Calculated properties

[MS1] ordered Mg0.5Cd0.5S, (010) film, ~13 Å thick, outermost Mg replaced by Sn: E_vac − E_CBM = 3.2 eV
[PET-MAD-S 1.6 (machine-learned potential)] InGa2Al4N7 (space group No. 160): C44 = 87.40 GPa, isotropic Poisson ratio (VRH) = 0.260, empirically predicted hardness HV = 16.08 GPa, polycrystalline longitudinal sound velocity = 8.281 km s⁻¹, polycrystalline transverse sound velocity = 4.715 km s⁻¹, θD^el = 693.3 K
[r²SCAN+rVV10] K4(CO3)2·3H2O (space group No. 15): mass-specific isochoric heat capacity at 298 K = 0.925 J/(g K)
[r2SCAN] Ti5O2 (space group C2/c): magnetic moment = 0.0 μ_B/atom
[r2SCAN] Sc6Ga2Al (space group P-62m): interband ε2 at 3 eV = 9.6, interband ε2 at 5 eV = 5.7
[r²SCAN+rVV10] silver cyanide (space group No. 160), (10-10) surface: surface energy σ = 0.2 J/m2
[r2SCAN] CaYPtCu (space group Amm2): 11 component of the elastic stiffness tensor in Voigt notation = 112 GPa, 12 component of the elastic stiffness tensor in Voigt notation = 64.3 GPa, 13 component of the elastic stiffness tensor in Voigt notation = 55.6 GPa, 22 component of the elastic stiffness tensor in Voigt notation = 97.0 GPa, 23 component of the elastic stiffness tensor in Voigt notation = 45.7 GPa, 33 component of the elastic stiffness tensor in Voigt notation = 89.5 GPa
[r²SCAN+rVV10] La6P5S (space group No. 12): volume-normalised absorption cross-section of a small spherical particle in water over 400–700 nm = 10 μm²/μm³, volume-normalised absorption cross-section of a small spherical particle in water over 700–1350 nm = 2.8 μm²/μm³